DFT results

| Compound | Symmetry | Theory | Result |
|---|---|---|---|
| hR3-calcium disilicide | - | GGA-PBEsol | unit cell volume (hexagonal axes) 196.9 Å³; number of atoms in the cell 9; volume per atom 21.88 Å³ |
| luzonite-type In3GaAs4 | P-43m | GGA-PBEsol | cell volume 214.5 Å³; number of formula units Z 1; volume per atom 26.81 Å³ |